Calculated properties

compound	space group	method	result
TiScN2	No. 166	DFT-PBEsol	unit cell volume (hexagonal axes, 12 atoms) 121.0 Å³
MnNiCa3O6	No. 167	DFT-r2SCAN	volume of the unit cell (hexagonal axes, 66 atoms) 752.4 Å³